Calculated properties

LiPd2Ga (P4/mmm) by r²SCAN -> r2SCAN electron-phonon resistivity at 300 K in the lowest-resistivity direction 5.37 μΩ·cm